Calculated properties

With HSE06+D3, we obtain for Mg₂Al₂Se₅ [P-3m1, no. 164] (at 1 GPa) an electron effective mass of 0.20 m0.
With r²SCAN, we obtain for LiInS₂ [P-4m2, no. 115] an electron effective mass of 0.25 m0.
Calculations on CuIn₂PS₂ [I-4m2, no. 119] with HSE yield an electron effective mass of 0.12 m0.
With r²SCAN+rVV10, we obtain for InIrCl₆ [C2, no. 5] an electron effective mass of 2.60 m0.
Calculations on MgCdSn2As4 [I-4] with r²SCAN yield an electron effective mass of 0.05 m0.
With r²SCAN, we obtain for Zr₂ON₂ [Pnma, no. 62] an electron effective mass of 0.74 m0.
Calculations on CaAcTcN₄ [P2₁/m, no. 11] with r²SCAN yield an electron effective mass of 1.30 m0.
Calculations on C4H12Si [Pnma] (at 2 GPa) with r²SCAN+D3(BJ) yield an electron effective mass of 0.58 m0.
With r²SCAN, we obtain for AlRhF₆ [R-3, no. 148] an electron effective mass of 6.30 m0.